r²SCAN+D4 run on Bi₂Te (P3̄m1, No. 164) finished: volume = 35 Å³ per atom
r²SCAN run on Zn₃MgCsP₃ (Pmm2, No. 25) finished: volume = 22 Å³ per atom
HSE run on Sn₂Ga₂O₇ (C2/c, No. 15) finished: volume = 14 Å³ per atom
r²SCAN run on SrCrSeO6 (C2) finished: volume = 13 Å³ per atom